r²SCAN run on rhombohedral barium bismuthate finished: lowest Γ-point phonon frequency excluding acoustic modes (imaginary reported as negative) = -36.37 cm^-1
PET-OMAD-S (machine-learned potential) run on rhombohedral KIn₂Cu₃P₂ in R-3m, no. 166 finished: lowest Γ-point phonon frequency excluding acoustic modes (imaginary reported as negative) = 40.90 cm^-1